When SrAg₂Al₂ (I4/mmm) is calculated with DFT-r2SCAN, the D(E_F) is 0.48 per eV per atom.
We ran r2SCAN+U on Ag₂ZnFeO₄ (P2/m) and found that its ΔE_f is -1.02 eV atom⁻¹.
We ran DFT-r2SCAN on NiCrTiS4 (Imma) and found that its average frequency weighted by the Ni partial VDOS is 177 cm^-1, its average frequency weighted by the Cr partial VDOS is 219 cm^-1, its average frequency weighted by the Ti partial VDOS is 180 cm^-1 and its average frequency weighted by the S partial VDOS is 272 cm^-1.
When Mg₂AgIn₃ (Pmm2) is calculated with DFT-r2SCAN, the V_zz(Ag) is 3.96 ×10²¹ V/m² and the η_Q(Ag) is 0.85.
We ran WC on Mn2FeZn (P4/mmm) and found that its electronic DOS in a window of about ±0.2 eV centered on the Fermi energy is 0.876 states/eV per atom, its Fermi velocity averaged over the Fermi surface is 1.616 10⁵ m/s, its electron spin polarization in an energy window around E_F is 34.28 % and its maximum atom-resolved spin moment is 2.307 Bohr magnetons.
When largely disordered AlBa on amorphous ZrO2 with 4.5 O/nm² between them is calculated with DFT-r2SCAN (remark: a learned potential made the glass; this method failed its lab check), the effective workfunction Φ_eff is 3.513 eV.
We ran MGGAC on the (001) surface plane of NiAl₁₂ (Im-3) (t_film = 11.2 Å) and found that its electron work function is 4.14 eV.
We ran DFT-r2SCAN on TiV2W (P4/mmm) and found that its reflectivity for light of wavelength 450 nm is 50 %, its reflectivity for light of wavelength 550 nm is 51 %, its reflectivity for light of wavelength 633 nm is 54 % and its reflectivity for light of wavelength 650 nm is 55 %.